Calculated properties

DFT (r2SCAN) gives Al2As3F15 [P31m] a magnetic moment of 0.00 μB per formula unit.
DFT (r2SCAN) predicts that Sm2Zr3O9 [No. 5] (remark: 4f moments left out) has a magnetic moment per formula unit of 0.00 μB.
PBEsol+SOC predicts that DyMn2Ge2 [No. 139] (remark: other calculations of this phase find no net moment) has a M_tot of 8.52 μB per formula unit.
DFT (r2SCAN) gives Ni3CoS4 [P-43m] a magnetic moment of 1.51 μB/formula unit.
DFT (r2SCAN) gives GeSi7 [R3m] a net magnetic moment of 0.00 μB/formula unit.
hybrid DFT (HSE06) gives calcite-type chromium borate (remark: other calculations of this phase find no net moment) a net moment per formula unit of 3.0 μB.
DFT (r2SCAN) gives ScAuAl [No. 190] a total magnetic moment of 0.00 μB/formula unit.
DFT-PBE predicts that GdMg7 [No. 166] has a net moment of 0.00 μB/formula unit.
r2SCAN+U predicts that Mo3(P2O7)2 [No. 2] (remark: the magnetic order is undecided) has a total spin moment of 2.00 μB/formula unit.
r2SCAN+U gives Mn4O5(OH)3 [Cm] a magnetic moment of 15.0 μB/formula unit.
hybrid DFT (HSE06) gives ZnCrF6 [No. 148] a total magnetic moment per formula unit of 2.0 μB.
DFT-PBE predicts that KLi3PbO4 [No. 2] has a net magnetic moment of 0.00 μB per formula unit.
RPBE predicts that KBaFe4As4 [C2/m] (remark: another spin order may be lower) has a total magnetic moment of 1.68 μB per formula unit.
DFT (r2SCAN) gives TaNb [No. 67] a magnetic moment per formula unit of 0.00 μB.
DFT-PBEsol predicts that GdAsO4 (gadolinium arsenate) [No. 141] (remark: other calculations of this phase find no net moment) has a M_tot of 7.00 μB per formula unit.
r2SCANh gives Li2HgCdSb2 [P-4m2] a total spin moment per formula unit of 0.00 μB.